Within hybrid DFT (HSE06), a Zn_Cu center in ScTiCu4GaAl (space group P4/mmm) (1-in-16 replacement) (remark: doubtful: it includes the strain energy of another functional's geometry) is found to have a substitutional energy of 0.32 eV.
Within r2SCAN shifted to the HSE06 gap + SOC, Ca2PbI6 (space group R-3m) is found to have a refractive index extrapolated to infinite wavelength of 2.18, a clamped-ion dielectric permittivity ε(∞) of 4.73, an optical constant n at 589 nm of 2.35, a birefringence in the long-wavelength limit of 0.041, a birefringence (λ = 589 nm) of 0.098 and an absorption threshold for vertical transitions at α = 1 μm⁻¹ of 2.40 eV.
Within DFT (PBEsol), Ca2OsBiO6 (space group R-3) is found to have a volume per atom of 13.7 Å³/atom.
TiPt5Si (space group P4/mmm) was studied in DFT (r2SCAN), where its minimum platinum–silicon bond distance d_min equals 2.46 Å, its first-neighbor distance r(Pt–Pt) equals 2.77 Å and its minimum titanium–platinum bond distance d_min equals 2.77 Å.
Within DFT (r2SCAN), PuGa4 (space group Imma) is found to have an unscreened plasma energy of the conduction electrons of 2.26 eV, a lowest principal unscreened plasma frequency of 1.83 eV, an energy of the lowest plasmon mode of 14.12 eV, a quasi-static Q_LSPR (−ε1/ε2) at 633 nm of 0.22, a solar-weighted absorptance of an optically thick sample of 32 % and a T_vis of a 10 nm film of 12 %.
Ac2CrTeO8 (space group P-1) was studied in hybrid DFT (HSE06), where its theoretical E_gap equals 2.41 eV.
Nb2MoO6 (space group P2/c) was studied in r2SCAN+U, where its mean vibrational wavenumber of the Nb sublattice equals 229 cm^-1, its mean vibrational wavenumber of the Mo sublattice equals 211 cm^-1 and its mean vibrational wavenumber of the O sublattice equals 439 cm^-1.
Within DFT (r2SCAN), Y5Mg4Cu (space group P4/mmm) is found to have a formation energy per atom of -0.12 eV atom⁻¹.
Within DFT (r2SCAN), Ca2Cu2Te3 (space group P-1) (remark: without spin-orbit coupling) is found to have a theoretical E_gap of 0.11 eV.
MgHfRuRh (space group F-43m) was studied in DFT (PBEsol), where its lowest optical phonon frequency at Γ (imaginary shown as negative) equals 157.7 cm^-1, its electron-phonon interaction constant lambda equals 0.233 and its electron mean free path λ (300 K) equals 11.66 nm.
RuPSe (space group P2_1/c) was studied in vdW-DF3-opt1 (remark: doubtful: it includes the strain energy of another functional's geometry), where its formation energy per atom equals -0.50 eV atom⁻¹.
Within DFT (r2SCAN), Ir2Zn2B (space group Cmcm) is found to have a C44 of 89.1 GPa, a C55 of 75.7 GPa and a C66 of 49.5 GPa.
Within r2SCAN with HSE06 band edges, a N_O center in SrGa2O4 (space group P2_1/c) (Wyckoff site 4e at 0.45, 0.14, 0.47, growth conditions giving the lowest defect formation energy) is found to have a defect formation energy E^f for a mid-gap Fermi level of 2.20 eV.
Ta2AuZn (space group P4mm) was studied in DFT (r2SCAN), where its reflectance at 450 nm equals 52 %, its reflectance at 550 nm equals 56 %, its reflectance at 633 nm equals 61 % and its reflectance at 650 nm equals 60 %.
Sr3Fe2ScO9 (space group P-3m1) was studied in r2SCAN+U, where its intraband plasma frequency equals 2.22 eV, its rms electron group velocity at EF equals 3.88 ×10⁵ m/s, its figure of merit ρ0λ equals 41.1 ×10⁻¹⁶ Ω m², its smallest principal plasma frequency equals 2.20 eV, its plasma frequency along the direction where it is highest equals 2.23 eV and its electrical resistivity times electron mean free path (ρ·λ) for transport along the best axis equals 40.7 ×10⁻¹⁶ Ω m².
A 2D form of V3S2 (space group I4/mmm) (2-layer slab) was studied in r2SCAN+D3(BJ), where its cleaving energy equals 0.81 J/m^2.